r²SCAN run on YbCu4Cd intermetallic (F-43m) finished: Im ε_inter at ħω = 0.5 eV = 116, Im ε_inter at ħω = 0.75 eV = 60, Im ε_inter at ħω = 1 eV = 32, Im ε_inter at ħω = 1.25 eV = 16, Im ε_inter at ħω = 1.5 eV = 11, Im ε_inter at ħω = 2 eV = 17
HSE06 + SOC run on Ag2 Ba1 S2 Se2 Si1 (C2), conduction electrons finished: largest ratio of power factor to scattering time at 300 K = 2.8 ×10¹⁰ W/(m K² s), largest ratio of power factor to scattering time at 600 K = 9.5 ×10¹⁰ W/(m K² s), largest ratio of power factor to scattering time at 900 K = 18 ×10¹⁰ W/(m K² s)
r²SCAN run on V2In (I4/mmm) finished: Im ε_inter at ħω = 3 eV = 23, Im ε_inter at ħω = 5 eV = 7.8
r²SCAN run on ScFe5Al7 (Imm2) finished: μ_0M_s = 0.65 T, spin polarization of the density of states at the Fermi level = -17 %